First-principles data

ScAlN2 (space group R3m); LAK; volume of the conventional unit cell (hexagonal axes): 152.4 Å³; number of formula units Z: 3; volume per atom: 12.70 Å³
TlIn3Al4Se8 (space group P-1); r²SCAN+rVV10; unit cell volume: 407.8 Å³; number of formula units Z: 1
VCo4Ga3 (space group I4/mmm); PET-OMat-S (machine-learned potential); volume of the unit cell (Z = 2): 191.8 Å³
B2 ScAl (space group Pm-3m); PET-OMAD-S (machine-learned potential); unit cell volume: 37.40 Å³; number of atoms in the cell: 2
AcTeBr (space group P4/nmm); r²SCAN+D4; volume of the unit cell (6 atoms): 197.6 Å³
Sr2CaNSb (space group Imma); SevenNet-0+D3(BJ) (machine-learned potential); volume of the conventional unit cell (Z = 4): 512.1 Å³
Ruddlesden-Popper Sr3Mo2O7 (space group I4/mmm); r²SCAN+rVV10; conventional cell volume: 322.6 Å³; number of formula units Z: 2
TiMo2NbS8 (space group P3m1); PBE+D3(BJ); unit-cell volume (12 atoms): 213.9 Å³